Crystal & Symmetry & Case & Functional & Result \\
\hline
SrMgNiGa & R3m & - & PBEsol & average volume per atom 22.7 Å3/atom \\
LiPb2GaBr6 & R3 & - & r2SCAN+rVV10 & 4p orbital population per Br atom (occupied states) 5.4; DOS-weighted average of E − E_VBM over occupied Br 4p states -2.36 eV \\
AlSiS & R-3m & +0.75% (0001) biaxial strain & r2SCAN+D3(BJ) & a 3.716 Å; c-axis lattice parameter 32.29 Å; density 2.248 g cm⁻³; mean nearest-neighbour distance 2.330 Å; minimum distance from Al to its nearest neighbors 2.343 Å; maximum distance from Al to its first-shell neighbors 2.419 Å \\
Ca2MgAl & Fm-3m & - & r2SCAN & free-carrier plasma energy without interband screening 4.61 eV; lowest volume plasmon energy E_p 10.94 eV; −ε_1/ε_2 at 633 nm 0.09; α_s (opaque sample) 38 %; daylight transmittance of a 10 nm film 24 %; ⟨ε_2^inter⟩ (800–2500 nm) 26 \\
Ti2TaNb8 & C2/m & - & r2SCAN & resistivity × MFP, worst axis 8.91 ×10⁻¹⁶ Ω m² \\
TiPt2Cu & P4/mmm & (110) facet, film 6.8 angstroms in thickness & LDA & workfunction 5.18 eV \\
ZnBeTe2 & I-42d & - & HSE06 & calculated band-gap energy 2.78 eV \\
ordered MgSb1.5As0.5 & C2 & - & optB86b-vdW & heat of formation -0.21 eV/atom \\